Simulation summary

Calculations on CsLaAc₄Bi₄S₂ in No. 164 with optB86b-vdW yield a unit cell volume of 450.0 Å³ and a number of atoms in the cell of 12.

Calculations on HfSi4CGe4 in R3m with PBEsol yield a unit cell volume (hexagonal axes) of 563.2 Å³ and a number of atoms in the cell of 30.

With r2SCAN, we obtain for CsBiN in No. 12 a unit cell volume (Z = 4) of 455.2 Å³.

With MACE-MPA-0 (machine-learned potential), we obtain for Y₂BC₃ in No. 44 a unit cell volume of 122.3 Å³ and a number of atoms in the cell of 12.